Computed values

compound & symmetry & functional & result \\
\hline
FeS & P-62c & rev-vdW-DF2 & volume of the conventional unit cell (24 atoms) 304.2 Å³ \\
Mo$_{4}$TcSiB$_{2}$ & I4/mcm, tetragonal & r2SCAN & conventional cell volume 396.2 Å³; number of formula units Z 4; volume per atom 12.38 Å³ \\
BaCuSi2P3 & P21/m & r2SCAN & cell volume (Z = 2) 305.9 Å³ \\
Ge$_{3}$Si$_{3}$N$_{8}$ & R3, rhombohedral & PBEsol & unit cell volume (hexagonal axes) 437.9 Å³; number of formula units Z 3 \\